First-principles data

HSE06 with spin–orbit coupling gives electrons in ZrSeS (P3m1) a Seebeck coefficient α for a doping density of 1e+18/cm³ at room temperature of -590 μV/K, a Seebeck coefficient α for a doping density of 1e+19/cm³ at room temperature of -393 μV/K, a Seebeck coefficient α for a doping density of 1e+20/cm³ at room temperature of -206 μV/K and a Seebeck coefficient α for a doping density of 1e+21/cm³ at room temperature of -79 μV/K.
r2SCAN gives monoclinic KGdP2O7 (C2) a mean atomic volume of 14.1 Å^3/atom.